Calculated properties

crystal & space group & case & functional & remark & result & observed \\
\hline
Rb₂Hg(HF₂)F₄ & C2/m & - & r2SCAN shifted to the HSE06 gap & - & calculated absorption edge offset above E_g 0.03 eV; direct absorption onset at α = 10 μm⁻¹ 3.85 eV; optical absorption coefficient for vertical transitions at a wavelength of 589 nm 0.00 per μm; photovoltaic efficiency limit of a 0.5 μm film from direct optical transitions 3.0 % & - \\
tephroite (Mn₂SiO₄) & - & - & r2SCAN+U and HSE06 & - & largest ω_LO among the polar modes 1027 1/cm & - \\
ZrRh4Zn2Al & P4/mmm & - & r2SCAN & - & per-atom electron population of the occupied Al(3p) states 2.4; E_F-referenced center of mass of the occupied Al 3p partial DOS -3.75 eV & - \\
RhSe & Cmcm & - & r2SCAN+rVV10 & - & Rh–Se nearest-neighbor distance 2.43 Å & - \\
Ni₂Zn₂Ga & C2/m & - & r2SCAN & - & bare Drude plasma energy 6.28 eV; minimum unscreened plasma energy over polarizations 4.63 eV; lowest plasmon energy 15.11 eV; Q_LSP (−ε′/ε″) at 633 nm 0.21; solar absorptance of an opaque sample 41 %; VLT (10 nm film) 37 % & - \\
ThMg₃Rh₄ & R3̄m & - & r2SCAN & - & DOS at E_F 0.30 per eV per atom & - \\
BaGd₂Sc₂O₇ & P4₂/mnm & 155Gd Mössbauer effect & r2SCAN & - & Gd isomer shift relative to the SmPd₃ source 0.53 mm/s; Gd quadrupole coupling constant 4.45 mm/s; gadolinium electric field gradient (V_zz) 10.1 ×10²¹ V/m²; Gd quadrupolar asymmetry parameter η_Q 0.47 & - \\
NbWPd₆ & Pmm2 & - & r2SCAN & - & mean interband ε″ (800–2500 nm) 31 & - \\
BaIn₂Ga₂ & I4/mmm & - & r2SCAN & - & minimum optical phonon frequency ω_min at the Γ point (imaginary modes negative) 49.25 1/cm & - \\
ordered Sc₂CTe₀.₅Se₀.₅ & P6̄m2 & - & r2SCAN & - & Sc–C nearest-neighbor distance 2.35 Å; Sc–Se nearest-neighbor distance 2.75 Å; Sc–Te nearest-neighbor distance 2.97 Å & - \\
zinc blende ZnS & - & Ti dopant on a Zn site, 1/16 substitution & HSE06 & - & calculated widest gap in the density of states around E_F 1.734 eV; calculated highest occupied to lowest unoccupied eigenvalue gap 1.714 eV; net spin magnetisation per cell 2 μ_B; largest local magnetic moment (spin contribution) 1.570 μ_B & undoped ZnS (β, F-43m): band gap = 3.54 eV (300 K) \\
tetragonal magnesium fluoride (110)/cubic boron phosphide (110) & - & - & r2SCAN+rVV10 with HSE06 band edges & - & VBM of MgF₂ relative to BP -6.09 eV; CBM of MgF₂ relative to BP 1.59 eV & - \\
MgSeO₄ & Pnma & F dopant on an O site, 8d site (0.12, 0.05, 0.33), in equilibrium with the host's decomposition products & r2SCAN with HSE06 band edges & - & formation energy at the VBM for charge state +1 -0.77 eV; formation energy at the VBM for charge state 0 2.17 eV; formation energy at the VBM for charge state -1 4.81 eV & - \\
Sc₃TaNb₂C₆ & C2/m & - & HSE06 & - & calculated electronic band gap E_g with SOC included 0.00 eV & - \\
B-Ta₂O₅ & - & vanadium dopant on a Ta site, at the defect's most favorable μ limit & r2SCAN with HSE06 band edges & further charges may be stable & formation energy for E_F in the middle of the band gap 1.36 eV & - \\
MgMoN₂ & P6₃/mmc & Gd dopant on a Mo site, 1/8 substitution & PBEsol & doubtful & net spin magnetisation per cell 7.44 μ_B; largest local magnetic moment (spin contribution) 6.765 μ_B & - \\
ordered KIn₀.₅Ga₀.₅F₃ & R3̄ & - & r2SCAN & - & splitting of the top two valence bands 2.89 eV & - \\
DyAgSb₂ & P4/nmm & 121Sb Mössbauer effect & r2SCAN & - & average isomer shift relative to InSb -0.07 mm/s & - \\
Ti3O3N2 & Cmc21 & - & r2SCAN & - & electron DOS effective mass 4.1 m₀; effective density of states in the conduction band at 300 K 2.1e+20 cm⁻³; energy of the next conduction band above the lowest one 0.00 eV; effective mass (holes) 2.1 m₀; m_h* (DOS) 2.8 m₀; effective density of states at the valence band edge at 300 K 1.2e+20 cm⁻³ & - \\
ordered ZnTe₀.₂₅Se₀.₇₅(001) slab & I4̄2m & - & r2SCAN & - & E_surf 0.54 J/m^2 & - \\
Fe(OH)Cl & P2₁/c & - & r2SCAN+U+rVV10 & - & E above hull 0.0 meV/atom; mass per unit volume 3.26 g cm⁻³ & - \\
Hg₂Zn₄SeTe₅ & P3m1 & - & BEEF-vdW & - & volume 31.7 Å3/atom & - \\
6H-perovskite Ba₃EuRu₂O₉ & - & - & r2SCAN & - & slope of ln(magnetic moment) vs. ln(volume) 0.50; hydrostatic bulk modulus 107 GPa & - \\
Li₄SrN₂ & I4₁/amd & hole-type charge carriers & r2SCAN + SOC & The undoped crystal's own electrons and holes change the coefficient by 10 μV/K or more up to 10¹⁸ per cm³ at 900 K, and the second set's often at heavier doping and lower temperature too. Those values hang on the gap, and on giving electrons and holes the same relaxation time. r2SCAN usually makes a gap too narrow. HSE06 gives these bands a gap of 1.83 eV & S (900 K, doping 1e+18 cm⁻³) 730 μV/K; S (900 K, doping 1e+19 cm⁻³) 632 μV/K; S (900 K, doping 1e+20 cm⁻³) 435 μV/K; S (900 K, doping 1e+21 cm⁻³) 241 μV/K & - \\
epsilon-Ag₃Sn & - & +2% isotropic strain within the (001) plane & r2SCAN & - & DOS within ~0.2 eV of E_F 0.238 states/eV per atom; ⟨σ_∥⟩ (tension positive) 2.006 GPa & - \\
TaCu₂ & Fd3̄m & - & OFR2 & - & DOS within ~0.2 eV of E_F 1.773 states/eV per atom & - \\
CsU₂S₄ & P2/m & - & r2SCAN+rVV10 & - & volume 33.5 Å3/atom & - \\
Al(TeO₃)F & P2₁/c & hole-type charge carriers & HSE06 + SOC & - & maximum power factor divided by relaxation time at 900 K 36 ×10¹⁰ W/(m K² s) & - \\
LaAg₂Sn & Fm3̄m & - & r2SCAN & - & compression modulus 73 GPa & - \\
C6H4CuN5 & P-1 & - & r2SCAN+rVV10 & - & stiffness coefficient c45 -3.3 GPa; stiffness coefficient c46 3.4 GPa; stiffness coefficient c56 -7.7 GPa & - \\
PtAu₃Al₈ & Pm3̄m & - & PBEsol & - & G_H 39.71 GPa; E_Hill 107.2 GPa; Voigt-Reuss-Hill Poisson ratio ν_VRH 0.350; isotropic aggregate V_P 4.703 km/s; aggregate shear-wave velocity V_S 2.260 km/s; elastic Debye temperature θ_D 289.6 K & - \\
CClF3 & Cmc21 & at 4 GPa & BLYP+D3(BJ) & - & calculated minimum direct energy gap 6.063 eV & - \\